Computed values

Ge2Bi2Te5 in Cm was studied in DFT (PBEsol), where its cell volume V (18 atoms) equals 563.9 Å³ and its volume per atom equals 31.33 Å³.